{"formula": "monoclinic LaLuTa2O8", "sg": "P2", "case": "tin-for-tantalum substitution (site 2 of 2), 1 in every 4 substituted", "xc": "DFT (r2SCAN)", "lattice constant a [Å]": 5.200, "length of lattice vector b [Å]": 5.627, "c-axis length [Å]": 5.368, "average nearest-neighbor distance at the 6-coordinate dopant site [Å]": 2.087, "relative change in volume per atom [%]": 0.533}
{"formula": "β-SbO2", "sg": "C2/c", "case": "electrons", "xc": "HSE06 with spin–orbit coupling", "thermopower S with 1e+18 carriers/cm³ at room temperature [uV/K]": -533, "thermopower S with 1e+19 carriers/cm³ at room temperature [uV/K]": -335, "thermopower S with 1e+20 carriers/cm³ at room temperature [uV/K]": -147, "thermopower S with 1e+21 carriers/cm³ at room temperature [uV/K]": -31}
{"formula": "rhombohedral PtGe64", "sg": "R-3m", "xc": "r2SCAN+rVV10", "shear modulus [GPa]": 53, "Young modulus [GPa]": 127}
{"formula": "orthorhombic Sr2La2O5", "sg": "Cmce", "xc": "hybrid DFT (HSE06)", "computed E_g (direct) [eV]": 4.95, "computed band-gap energy (incl. SOC) [eV]": 4.92}